DFT results

Hf4Ta4Ti7Mn (#215); r²SCAN; theoretical E_g 0.0 eV
Cu3B6O12·H2O (#43); r²SCAN; logarithmic volume derivative of the magnetic moment 0.00; bulk modulus (K) 190 GPa
wurtzite gallium(III) antimonide (#186); HSE06 + spin-orbit coupling; 300 K conductivity-to-relaxation-time ratio (undoped) 5.2e-05 ×10¹⁸ per Ω m s; 600 K conductivity-to-relaxation-time ratio (undoped) 0.020 ×10¹⁸ per Ω m s; 900 K conductivity-to-relaxation-time ratio (undoped) 0.20 ×10¹⁸ per Ω m s
HfFe4P12 (#204); r²SCAN; mean atoms-in-molecules (AIM) basin volume for Hf 13.3 Å3; mean atoms-in-molecules (AIM) basin volume for Fe 9.8 Å3; mean atoms-in-molecules (AIM) basin volume for P 14.7 Å3